Task: estimate the DFT (r2SCAN) result for Sr2AuSn (P4/mmm).
Answer: volume of the conventional unit cell (Z = 1) 120.5 Å³

Task: estimate the r2SCAN+rVV10 result for trigonal K2Ni9In2Sn5 (P-3m1, trigonal).
Answer: conventional cell volume 335.7 Å³ and number of formula units Z 1

Q: What does SevenNet-l3i5+D3(BJ) (machine-learned potential) give for monoclinic HfPtS4 (P2/m, monoclinic)?
A: The volume of the conventional unit cell is 116.3 Å³ and the number of atoms in the cell is 6.

Task: estimate the DFT (r2SCAN) result for tetragonal FeGeAl (I4mm, tetragonal).
Answer: unit cell volume (Z = 2) 77.73 Å³

Q: What does DFT (r2SCAN) give for tetragonal LaAgTiO4 (P4/nmm, tetragonal)?
A: The unit cell volume is 186.9 Å³ and the number of formula units Z is 2.

Task: estimate the r2SCAN+rVV10 result for Zr3CO4 (Pnma).
Answer: cell volume V 355.5 Å³ and number of atoms in the cell 32

Q: What does DFT (r2SCAN) give for monoclinic Hg6Zn4Se2TeS7 (Pm, monoclinic)?
A: The unit cell volume is 497.2 Å³, the number of formula units Z is 1 and the volume per atom is 24.86 Å³.

Task: estimate the DFT (r2SCAN) result for diamond cubic Si (Fd-3m, cubic).
Answer: cell volume V (8 atoms) 161.8 Å³

Task: estimate the CHGNet 0.3.0 (machine-learned potential) result for 39R-SiC (R3m).
Answer: unit cell volume (hexagonal axes, 78 atoms) 818.5 Å³ and volume per atom 10.49 Å³

Q: What does DFT (PBEsol) give for tetragonal Mg2ScZn (I4/mmm, tetragonal)?
A: The unit cell volume is 317.1 Å³ and the number of formula units Z is 4.

Q: What does HSE06+D3(BJ) give for trigonal TiZr4S3Se7 (P3m1, trigonal)?
A: The unit cell volume is 335.5 Å³ and the number of formula units Z is 1.

Q: What does DFT-LDA give for cubic Pb (Fm-3m, cubic)?
A: The cell volume is 118.8 Å³ and the number of atoms in the cell is 4.

Task: estimate the r2SCAN+D3(BJ) result for hexagonal ZnIn2S4 (P6_3mc, hexagonal).
Answer: unit cell volume 317.5 Å³ and number of formula units Z 2

Task: estimate the r2SCAN+rVV10 result for Li3Cu2Al3Se6I2 (I-43m).
Answer: unit-cell volume 1501 Å³, number of atoms in the cell 64 and volume per atom 23.46 Å³

Q: What does MACE-MPA-0 (machine-learned potential) give for Ga3PSb2 (I-4m2)?
A: The unit cell volume is 317.9 Å³ and the number of formula units Z is 2.

Task: estimate the r2SCAN+rVV10 result for trigonal NaEuSnF6 (P3, trigonal).
Answer: cell volume V (9 atoms) 119.5 Å³ and volume per atom 13.28 Å³